cubic PdAs (palladium arsenide) [Fm-3m], wavelength: 532, thickness: 10; DFT (PBEsol); lowest plasma energy ħω_p over all polarisations: 8.92 eV; intermediate-to-maximum principal plasma frequency ratio: 1; 532 nm reflectivity: 82 %; quasi-static Q_LSPR (−ε_1/ε_2) at 532 nm: 2.52; lightness in CIE L*a*b* colour space: 93; a* (+ red, − green): -1
Na3As-type Na3P; DFT (r2SCAN); ρ: 1.80 g/cc; energy above the lowest-energy combination of other phases: -174 meV/atom; atomisation energy per atom: 2.12 eV per atom [expt.: density = 1.74 g/cm³ (Na3As type, 298 K)]